DFT results

[r²SCAN+rVV10] YPt3 (110)/BiFeO3 (11-20) junction: shortest distance across = 2.11 Å
[r²SCAN+rVV10] Fm-3m Pt(110) on Fm-3m PoO2(110): shortest distance across = 2.13 Å, interface dipole = 1.65 eV
[r²SCAN+rVV10] Fm-3m NiSi2(111) on C2/c Nb2O5(111): shortest distance across = 1.71 Å, interface dipole = 0.232 eV
[r²SCAN+rVV10] Ia-3d Y3Al5O12(110) on Pa-3 ZnSe2(110): shortest distance across = 1.80 Å
[r²SCAN+rVV10] Pmmn RuB2(110) on Pnma SrSnO3(001): shortest distance across = 1.42 Å, interface dipole = 0.936 eV
[r²SCAN+rVV10] CoSn (0001)/CuMnAs (001) junction: shortest distance across = 2.38 Å, contact potential = 0.04 eV
[r²SCAN+rVV10] Pb (100)/ZrGeO4 (001) junction: shortest distance across = 2.94 Å, interface dipole = 0.0759 eV
[r²SCAN+rVV10] Fm-3m Ag(111) on P63/mmc LaSeF(0001), fit 2: shortest distance across = 2.61 Å, interface dipole = -0.0165 eV